DFT results

HSEsol run on PSi, 2D sheet finished: electron affinity = 4.34 eV
SevenNet-l3i5 (machine-learned potential) run on CrLiSe2 (R-3m, no. 166) finished: polycrystalline shear modulus in the Voigt-Reuss-Hill approximation = 22.60 GPa, VRH Young's modulus = 58.22 GPa, C11 = 93.23 GPa, C12 = 35.65 GPa, C13 = 27.13 GPa, C33 = 58.93 GPa
BEEF-vdW run on In3Ru (P42/mnm, no. 136) finished: cell volume per atom = 23.6 Å3/atom
hybrid DFT (HSE06) run on CoAsTe (Pmn21) finished: computed E_g (with SOC) = 0.00 eV
DFT-PBEsol run on AlCuF6 (P3, no. 143) (remark: doubtful) finished: formation energy from the elements = -2.42 eV/atom
r²SCAN with spin–orbit coupling run on KMo3S3 (P63/m, no. 176), conduction-band electrons (remark: The undoped crystal's own electrons and holes change the coefficient by 10 μV/K or more up to 10²⁰ per cm³ at 300 K, up to 10²⁰ at 600 K and up to 10²⁰ at 900 K, and the second set's often at heavier doping and lower temperature too. Those values hang on the overlap, and on giving electrons and holes the same relaxation time. r2SCAN can close a real gap. HSE06 gives these bands no gap) finished: maximum power factor per unit relaxation time (PF/τ) at 600 K = 4.0 ×10¹⁰ W/(m K² s), maximum power factor per unit relaxation time (PF/τ) at 900 K = 2.0 ×10¹⁰ W/(m K² s)
hybrid DFT (HSE06) run on HfPo(11-20) (P63/mmc, no. 194), film thickness 9.3 Å finished: work function Φ = 3.61 eV
DFT-PBEsol run on I6K2RbSc (R3, no. 146) (remark: doubtful) finished: harmonic average of the effective mass of holes over crystal directions = 0.958 m_0
DFT (r2SCAN) run on Ti6CoS2 (P-62m) finished: a-axis lattice constant = 6.729 Å, c = 3.303 Å, mass per unit volume = 5.260 g/cc, average nearest-neighbor distance ⟨d_NN⟩ = 2.492 Å, distance from cobalt to the closest atom in its first coordination shell = 2.372 Å, longest Co–X distance (X = first-shell neighbor) = 2.372 Å
PBEsol+DMFT run on CuF2 (P42/mnm, no. 136) finished: largest long-lived d-shell local moment in the paramagnetic state = 0.965 μ_B, largest instantaneous d-electron local moment = 0.983 μ_B
DFT-PBEsol run on Rb3AuC4N4 (R3c), on the lattice of K3AuC4N4 finished: static relative permittivity = 5.9
DFT (r2SCAN) run on perovskite O3RhSr (Pnma, no. 62) finished: Bader partial charge averaged over Sr sites = 1.63 e, Bader partial charge averaged over Rh sites = 1.59 e, Bader partial charge averaged over O sites = -1.07 e
DFT (r2SCAN) run on La4O13Si3Sr (P63, no. 173) finished: CBM effective mass = 20.00 m_0
r²SCAN+U run on BiCu3Ni4O12 (Im-3) finished: elastic stiffness constant C11 = 329 GPa, elastic stiffness constant C12 = 138 GPa, elastic stiffness constant C44 = 88.0 GPa
hybrid DFT (HSE06) run on amorphous Si3N4, W on Si's site, mean over sites (remark: this method missed its lab check in oxides; a learned potential made the glass) finished: vertical defect level above E_v, charge state +2 to +1 = 1.63 eV, vertical charge transition level below the CBM, charge +2 to +1 = 2.58 eV, vertical defect level above E_v, charge state +1 to 0 = 2.90 eV, vertical charge transition level below the CBM, charge +1 to 0 = 1.31 eV, vertical defect level above E_v, charge state 0 to +1 = 0.92 eV, vertical charge transition level below the CBM, charge 0 to +1 = 3.31 eV
DFT-PBEsol run on N4Nb2TiZr (P3m1, no. 156) finished: cell volume per atom = 10.5 Å3/atom